formula & space group & theory & remark & result \\
\hline
graphite (C) & P6$_{3}$/mmc & LDA & - & volume of the unit cell 34.58 Å³; number of atoms in the cell 4 \\
aluminum niobium carbide AlNbC$_{2}$ & P-6 & r²SCAN & - & volume of the unit cell (Z = 3) 139.5 Å³ \\
intermetallic RbAu$_{5}$ & P6/mmm & LDA & doubtful: the k-mesh, or the interpolation on it, may be too coarse & volume of the unit cell (Z = 1) 125.6 Å³; volume per atom 20.94 Å³ \\
intermetallic CaMg$_{2}$Bi$_{2}$ & P-3m1 & r²SCAN & - & volume of the unit cell (5 atoms) 150.6 Å³; volume per atom 30.12 Å³ \\
MgCu2-type ScNi$_{2}$ & - & PET-OMAD-S (machine-learned potential) & - & volume of the unit cell 316.1 Å³; number of formula units Z 8 \\
Br$_{6}$Rb$_{2}$U & No. 225 & rVV10+U & - & volume of the unit cell (Z = 4) 1295 Å³ \\
GeCO4 & C2 & PBE & - & volume of the unit cell 347.3 Å³; number of formula units Z 4 \\
Tl2HfBr6 & C2/m & PBEsol & - & volume of the unit cell 567.3 Å³; number of formula units Z 2; volume per atom 31.52 Å³ \\
RuCoCuAl3 & Amm2 & PBE & - & volume of the unit cell (Z = 2) 154.2 Å³ \\
SiSn & Fm-3m & MACE-MPA-0 (machine-learned potential) & - & volume of the unit cell 177.7 Å³; number of formula units Z 4 \\
lead aluminum sulfide PbAl$_{2}$S$_{4}$ & I422 & HSE06 & - & volume of the unit cell (Z = 2) 325.9 Å³ \\
intermetallic Sc$_{4}$TiGa$_{5}$ & P4/mmm & r²SCAN & - & volume of the unit cell (10 atoms) 180.9 Å³ \\
AlB$_{2}$As$_{3}$ & P3m1 & SevenNet-l3i5 (machine-learned potential) & - & volume of the unit cell (Z = 1) 98.37 Å³ \\
PbGeO4 & Cmmm & SevenNet-0+D3(BJ) (machine-learned potential) & - & volume of the unit cell (Z = 2) 142.2 Å³ \\
intermetallic PtPdAu$_{2}$ & P2/m & PET-MAD-S 1.6 (machine-learned potential) & - & volume of the unit cell (Z = 3) 195.3 Å³; volume per atom 16.28 Å³ \\
strontium tin nitride SrSnN$_{2}$ & I-42d & HSE06 & - & volume of the unit cell 271.9 Å³; number of atoms in the cell 16 \\
IrSe2 & P42/mnm & PET-MAD-S 1.6 (machine-learned potential) & - & volume of the unit cell 122.8 Å³; number of formula units Z 2 \\
In$_{6}$N$_{3}$S$_{2}$O & C2/m & PBEsol & - & volume of the unit cell 379.1 Å³; number of formula units Z 2 \\
rosiaite (PbSb$_{2}$O$_{6}$) & - & PBE & - & volume of the unit cell (9 atoms) 137.3 Å³ \\
KZnAs & P63/mmc & r²SCAN & - & volume of the unit cell (Z = 2) 157.3 Å³ \\
Ta$_{6}$CSb & R-3 & PBEsol & - & volume of the unit cell (hexagonal axes) 399.8 Å³; number of atoms in the cell 24; volume per atom 16.66 Å³ \\
sodium lithium zinc telluride NaLiZnTe$_{2}$ & I-4m2 & PBEsol & - & volume of the unit cell (Z = 2) 258.0 Å³ \\
vanadium niobium oxide V$_{3}$NbO$_{10}$ & Amm2 & PBE & - & volume of the unit cell 425.0 Å³; number of formula units Z 2 \\
beta-SiB$_{3}$ & - & HSE06 & - & volume of the unit cell 647.0 Å³; number of formula units Z 16; volume per atom 10.11 Å³ \\
antifluorite PtK$_2$Cl$_6$ & - & WC & - & volume of the unit cell 913.0 Å³; number of formula units Z 4 \\
Na$_{3}$SbTe$_{3}$ & P2$_{1}$3 & r2SCAN+rVV10 & - & volume of the unit cell (28 atoms) 863.8 Å³ \\
Tl$_{4}$GeS$_{4}$ & Cc & r²SCAN & - & volume of the unit cell (Z = 4) 1033 Å³ \\
ScHTe & P-6m2 & r²SCAN & - & volume of the unit cell 50.10 Å³; number of formula units Z 1; volume per atom 16.70 Å³ \\
As2TeS2 & Cc & optB86b-vdW & - & volume of the unit cell (Z = 4) 551.0 Å³ \\
intermetallic SmY$_{2}$Fe$_{2}$Co$_{7}$ & R-3m & PBE & - & volume of the unit cell (hexagonal axes, Z = 3) 535.7 Å³ \\
Ti3Ir2Pd & P4/mmm & PET-OMat-S (machine-learned potential) & - & volume of the unit cell 91.95 Å³; number of formula units Z 1 \\
Pb$_{2}$SeS & R-3m & r2SCAN+rVV10 & - & volume of the unit cell (hexagonal axes) 330.8 Å³; number of atoms in the cell 12 \\